Simulation summary

2H-CuAlO2 (P63/mmc), Al on Cu's site, in the growth that favours it most by r²SCAN with HSE06 band edges -> formation energy with Fermi level at valence band top (charge 0) 5.50 eV, formation energy with Fermi level at valence band top (charge -1) 8.59 eV, formation energy with Fermi level at valence band top (charge -2) 12.11 eV
Y2Ag3In (Fmmm) by r²SCAN -> permittivity at 633 nm (ε1) -8.1, permittivity at 633 nm (ε2) 13
InAl2P3 (Cc), P-on-In antisite (P_{In}), defect formation energy minimized over growth conditions by r²SCAN with HSE06 band edges (remark: further charges may be stable) -> formation energy with Fermi level at valence band top (charge +2) -0.26 eV, formation energy with Fermi level at valence band top (charge +1) 0.77 eV, formation energy with Fermi level at valence band top (charge 0) 2.12 eV
AgInTe2(001) [I-42d]/Ga2Te5(101) [I4/m] by r²SCAN+rVV10 with HSE06 band edges -> valence offset (film less substrate) 0.23 eV, conduction offset (film less substrate) -0.47 eV